Simulation summary

With r2SCAN+U, we obtain for Cu8Fe2O5(PO4)4 (C2, No. 5) a G of 54 GPa and a modulus of elasticity of 140 GPa.
As measured, unstrained W (β, Pm-3n) has a band gap of 0 eV (a metal, no gap). With HSE06, we obtain for β-W (ε_biax = +2.4% in the (110) plane) a calculated VBM–CBM gap of 0.00 eV.
Calculations on Rb2NiRh3F12 (R-3m, No. 166) with r2SCAN+U yield a number of 4p electrons per rubidium atom in filled states of 6.0, a Rb 4p-band center vs. EF (occupied states) of -11.40 eV, a number of 3d electrons per nickel atom in filled states of 8.1, a Ni 3d-band center vs. EF (occupied states) of -4.36 eV, a number of 4d electrons per rhodium atom in filled states of 7.2 and a Rh 4d-band center vs. EF (occupied states) of -2.97 eV.
Calculations on CaSn2F6 (P-1, No. 2) with r2SCAN+rVV10 yield a bulk/shear modulus ratio of 1.69, a longitudinal wave speed cL of 3.34 km s⁻¹, a transverse elastic wave velocity vt of 1.92 km s⁻¹, a Debye velocity of 2.13 km s⁻¹, a Debye temperature TD of 252 K and a κph,min of 0.63 W/m-K.
With r2SCAN, we obtain for TcSi (P213) a formation energy from the elements of -0.52 eV atom⁻¹.
With r2SCAN+rVV10, we obtain for C14H20O3 (P-1, No. 2) a minimum C–H interatomic distance of 1.08 angstrom, a dNN(C–C) of 1.33 angstrom and a minimum C–O interatomic distance of 1.42 angstrom.
With PBEsol+DMFT, we obtain for Mn3AlB4 (Pmmm, No. 47) a largest long-lived d-shell local moment in the paramagnetic state of 1.345 Bohr magnetons and a max. instantaneous d moment of 2.204 Bohr magnetons.
Calculations on Gd2Sc2Ge2C (I4/mmm) with r2SCAN yield a magnetic moment of 0.00 μ_B/atom.